First-principles data

Within DFT-r2SCAN, Sc6Mg3O (R-3m) is found to have a magnetization M of 0.44 μB per atom.

KNaCd2Br6 (R3) was studied in r2SCAN+rVV10, where its conduction-band density-of-states effective mass equals 0.36 mₑ, its conduction band effective density of states N_c at 300 K equals 5.4e+18 per cm³, its energy of the next conduction band above the lowest one equals 3.18 eV, its effective mass (holes) equals 2.1 mₑ, its m_dh* equals 7.8 mₑ and its effective density of states for holes at T = 300 K equals 5.5e+20 per cm³.

Sc5SiSe4 (I4/m) was studied in DFT-r2SCAN, where its volume per atom equals 20.5 Å^3/atom.

Electrons in NaInW2O8 (P2/c) was studied in HSE06 + SOC (remark: The electrons are so heavy that they may hop rather than move in bands, which the calculation assumes), where its S (600 K, doping 1e+18 cm⁻³) equals -808 μV K⁻¹, its S (600 K, doping 1e+19 cm⁻³) equals -609 μV K⁻¹, its S (600 K, doping 1e+20 cm⁻³) equals -411 μV K⁻¹ and its S (600 K, doping 1e+21 cm⁻³) equals -209 μV K⁻¹.

Within DFT-r2SCAN, HfNbC2 (R-3m) is found to have a root-mean-square Fermi speed ⟨v_F²⟩^(1/2) of 7.10 10⁵ m/s.

Li3Sr2C6O6N6F (P63/m) was studied in DFT-r2SCAN, where its distance to the convex hull equals 2 meV atom⁻¹, its cohesive energy per atom equals 5.66 eV/atom and its calculated density equals 3.14 g/cm³.

AgGa2S4 (P-42m) was studied in DFT-r2SCAN, where its resistivity–mean free path product along the worst axis equals 84.1 ×10⁻¹⁶ Ω m² and its spin polarization of the current equals -23 %.

Within PET-OMat-S (machine-learned potential), NbCo4Ag5 (P4/mmm) is found to have a lowest Γ-point phonon frequency excluding acoustic modes (imaginary reported as negative) of 42.31 cm⁻¹.

Within DFT-r2SCAN, BaMgZn2Ga (Imm2) is found to have a reflectivity for light of wavelength 450 nm of 53 %, a reflectivity for light of wavelength 550 nm of 55 %, a reflectivity for light of wavelength 633 nm of 55 % and a reflectivity for light of wavelength 650 nm of 55 %.

MgSn24S53 (Cm) was studied in r2SCAN+rVV10, where its bulk modulus equals 27 GPa.

NdRhGe2 (Cmcm) was studied in DFT-r2SCAN, where its shear modulus G equals 38.8 GPa, its tensile modulus equals 104 GPa, its negative ratio of transverse to axial strain equals 0.35, its calculated density equals 8.15 g/cm³, its bulk modulus B equals 111 GPa and its universal anisotropy index A^U equals 0.36.

Cu3In2GaSe6 (C2) was studied in Boltzmann equation in r2SCAN, where its κ_ph anisotropy ratio (max/min, 300 K, r2SCAN-BTE) equals 1.07, its smallest eigenvalue of the κ_L tensor at 300 K (r2SCAN-BTE) equals 5.38 W/m-K, its ⟨Γ/ω⟩ (phonon BTE, r2SCAN, 300 K) equals 2.80 % and its mean phonon thermal conductivity at 300 K calculated with the r2SCAN functional equals 5.59 W/m-K.

monolayer PdS2 on Ta2Se was studied in r2SCAN+rVV10, where its work of adhesion W_adh for rigid separation equals 0.334 J/m², its equilibrium interlayer distance d_eq equals 3.09 Å, its contact work function equals 3.78 eV and its sheet-induced vacuum level shift equals 0.595 eV.

The (010) surface of Sn2Si5C (Cm) (7.7 Å film) was studied in DFT (LDA) (remark: doubtful: it includes the strain energy of another functional's geometry), where its E_surf equals 1.30 J/m².

La4Au (I4/mmm) was studied in DFT-r2SCAN, where its plasma frequency equals 3.42 eV, its root mean square (RMS) electron velocity on the Fermi surface equals 3.85 ×10⁵ m/s, its electrical resistivity times electron MFP equals 17.7 ×10⁻¹⁶ Ω m², its lowest Drude plasma frequency equals 2.37 eV, its max. plasma freq. equals 3.84 eV and its product of bulk resistivity and mean free path (ρ_0λ) along the optimal axis equals 14.5 ×10⁻¹⁶ Ω m².

Within r2SCAN + SOC, Cu4SnP10 (R3m) (remark: The undoped crystal's own electrons and holes change the coefficient by 10 μV/K or more up to 10¹⁸ per cm³ at 600 K and up to 10¹⁹ at 900 K, and the second set's often at heavier doping and lower temperature too. Those values, of which some even have their sign reversed, hang on the gap, and on giving electrons and holes the same relaxation time. r2SCAN usually makes a gap too narrow. HSE06 gives these bands a gap of 1.04 eV) is found to have an intrinsic S at 300 K of -488 μV K⁻¹, an intrinsic S at 600 K of -312 μV K⁻¹ and an intrinsic S at 900 K of -234 μV K⁻¹.